Q: What does r2SCANh give for Ag16Cd7PdGe8S32 [P1, no. 1]?
A: The cell volume (Z = 1) is 1464 Å³ and the volume per atom is 22.87 Å³.

Q: What does r2SCAN+rVV10 give for Sr2(BN2)(N3) [R-3m, no. 166]?
A: The cell volume (hexagonal axes, 24 atoms) is 429.4 Å³.

Task: estimate the r2SCAN result for L21 Mn2VSi.
Answer: cell volume (16 atoms) 178.4 Å³ and volume per atom 11.15 Å³

Task: estimate the r2SCAN+rVV10 result for AgCd2InS4 [I-42m, no. 121].
Answer: cell volume (16 atoms) 394.2 Å³ and volume per atom 24.64 Å³